Computed values

crystal & space group & theory & D(E$_{F}$) [per eV per atom] \\
\hline
monoclinic Pb$_{2}$P$_{3}$O$_{10}$ & Cm & r2SCAN & 0.32 \\